Calculated properties

Q: What does PET-OMat-S (machine-learned potential) give for ZnFe2HfO6 [R3, rhombohedral]?
A: The unit-cell volume (hexagonal axes) is 335.5 Å³ and the number of formula units Z is 3.

Q: What does rVV10 give for Sb2S3 [P-1]?
A: The volume of the conventional unit cell (20 atoms) is 571.7 Å³.

Q: What does PET-MAD-S 1.6 (machine-learned potential) give for InAl3N4 [P3m1, trigonal]?
A: The unit-cell volume is 93.16 Å³ and the number of formula units Z is 1.

Task: estimate the r2SCAN result for CuHg2GaTe3S [Cm].
Answer: unit cell volume 459.7 Å³, number of formula units Z 2 and volume per atom 28.73 Å³

Task: estimate the r2SCAN result for Ag2Se [Pnma].
Answer: conventional cell volume 244.7 Å³ and number of atoms in the cell 12

Q: What does SevenNet-l3i5 (machine-learned potential) give for Sn2CSe6 [C222, orthorhombic] (remark: doubtful: it relaxed to a cell whose proportions differ from the given one's by over 8%)?
A: The volume of the unit cell (Z = 2) is 658.1 Å³.

Task: estimate the PBE result for lead telluride (PbTe) [P6_3/mmc, hexagonal].
Answer: unit cell volume 174.3 Å³, number of atoms in the cell 4 and volume per atom 43.57 Å³

Task: estimate the N12 result for Fr2RbBiH3F3 [Fmm2, orthorhombic].
Answer: unit cell volume (40 atoms) 963.5 Å³

Q: What does PBE give for ZrZnP [P-62m, hexagonal]?
A: The cell volume is 145.8 Å³ and the number of formula units Z is 3.

Task: estimate the r2SCAN result for K4Mo14N21 [P-6, hexagonal].
Answer: volume of the conventional unit cell 484.4 Å³, number of formula units Z 1 and volume per atom 12.42 Å³

Task: estimate the r2SCAN result for full-Heusler Ni2HfSn.
Answer: unit cell volume 241.4 Å³, number of atoms in the cell 16 and volume per atom 15.09 Å³

Q: What does r2SCAN give for TlCu7Ga8O16 [P1]?
A: The cell volume V (32 atoms) is 406.7 Å³.